DFT results

monoclinic PbAl2Cl8 (C2/c) by r2SCAN+rVV10 → energy above hull (E_hull) 20 meV/atom, E_coh per atom 3.65 eV atom⁻¹, density 3.01 g/cc, SOC-corrected formation energy -1.703 eV atom⁻¹
monoclinic HgZn2Br6 (C2/c) by r2SCAN+rVV10 → energy above hull (E_hull) 24 meV/atom, E_coh per atom 2.28 eV atom⁻¹, density 5.05 g/cc, SOC-corrected formation energy -0.828 eV atom⁻¹
Fr2RbEuCl6 (R-3m) by r2SCAN+rVV10 → energy above hull (E_hull) 32 meV/atom, density 3.92 g/cc, SOC-corrected formation energy -2.343 eV atom⁻¹
cubic K4U3NpO12 (Im-3m) by r2SCAN+U → energy above hull (E_hull) 11 meV/atom, density 6.78 g/cc
triclinic C22H16Cl4CuS18 (P-1) by r2SCAN+rVV10 → energy above hull (E_hull) 200 meV/atom, E_coh per atom 4.41 eV atom⁻¹, density 1.98 g/cc
rhombohedral LiScSe2 (R-3m) by r2SCAN → energy above hull (E_hull) 0.0 meV/atom, E_coh per atom 4.50 eV atom⁻¹, density 4.22 g/cc
cubic Zr3Pd3Sb4 (I-43d) by r2SCAN → energy above hull (E_hull) 58 meV/atom, E_coh per atom 4.71 eV atom⁻¹, density 8.58 g/cc, SOC-corrected formation energy -0.754 eV atom⁻¹
rhombohedral thallium hafnium bromide (R-3) by r2SCAN+rVV10 → energy above hull (E_hull) 0.0 meV/atom, E_coh per atom 3.61 eV atom⁻¹, density 6.25 g/cc, SOC-corrected formation energy -1.313 eV atom⁻¹
Ca3Cu3(AsO4)4 (C2) by r2SCAN → energy above hull (E_hull) 29 meV/atom, E_coh per atom 4.66 eV atom⁻¹, density 4.10 g/cc
cubic Fr2PaAt6 (Fm-3m) by r2SCAN+rVV10 → energy above hull (E_hull) 0.0 meV/atom, density 7.09 g/cc, SOC-corrected formation energy -1.135 eV atom⁻¹
trigonal Ca2MnBr6 (P-31m) by r2SCAN+U+rVV10 → energy above hull (E_hull) 11 meV/atom, density 3.72 g/cc
monoclinic titanium borate (C2/c) by r2SCAN+U → energy above hull (E_hull) 0.0 meV/atom, density 3.73 g/cc
Yb3Ga5O12 garnet by r2SCAN → energy above hull (E_hull) 0.0 meV/atom, E_coh per atom 5.37 eV atom⁻¹, density 7.77 g/cc, SOC-corrected formation energy -2.669 eV atom⁻¹
orthorhombic Pb8O3(B2O5)(BO3)2 (Aea2) by r2SCAN → energy above hull (E_hull) 0.0 meV/atom, E_coh per atom 5.16 eV atom⁻¹, density 7.52 g/cc, SOC-corrected formation energy -1.725 eV atom⁻¹
Cs2SiTeS2 (C2/m) by r2SCAN+rVV10 → energy above hull (E_hull) 15 meV/atom, E_coh per atom 3.68 eV atom⁻¹, density 3.58 g/cc, SOC-corrected formation energy -1.168 eV atom⁻¹
alpha-MnCl2·4H2O by r2SCAN+U+rVV10 → energy above hull (E_hull) 0.0 meV/atom, density 2.14 g/cc [experimental value: density = 2 g/cm³]
orthorhombic CsLiPuSe3 (Cmcm) by r2SCAN+rVV10 → energy above hull (E_hull) 0.0 meV/atom, E_coh per atom 3.98 eV atom⁻¹, density 5.81 g/cc, SOC-corrected formation energy -1.617 eV atom⁻¹
monoclinic Ag2ZnCoF6 (P21/c) by r2SCAN+U → energy above hull (E_hull) 0.0 meV/atom, density 6.04 g/cc
monoclinic Na2CaPuBr8 (P2/m) by r2SCAN+U → energy above hull (E_hull) 37 meV/atom, density 4.02 g/cc
triclinic MgCo3O(PO4)3 (P-1) by r2SCAN+U → energy above hull (E_hull) 78 meV/atom, density 3.73 g/cc
hexagonal Rb3Bi (P63/mmc) by r2SCAN+rVV10 → energy above hull (E_hull) 0.0 meV/atom, E_coh per atom 1.74 eV atom⁻¹, density 3.84 g/cc, SOC-corrected formation energy -0.473 eV atom⁻¹ [experimental value: Rb3Bi (cubic): density = 4.27 g/cm³ (X-ray density)]
K2CaCdSb2 (P-4m2) by r2SCAN+rVV10 → energy above hull (E_hull) 0.0 meV/atom, E_coh per atom 2.61 eV atom⁻¹, density 3.86 g/cc, SOC-corrected formation energy -0.784 eV atom⁻¹
SrMnPu2N4 (Cmcm) by r2SCAN → energy above hull (E_hull) 46 meV/atom, E_coh per atom 5.06 eV atom⁻¹, density 9.40 g/cc, SOC-corrected formation energy -1.262 eV atom⁻¹
monoclinic PSe (C2/m) by r2SCAN+rVV10 → energy above hull (E_hull) 61 meV/atom, E_coh per atom 3.14 eV atom⁻¹, density 3.63 g/cc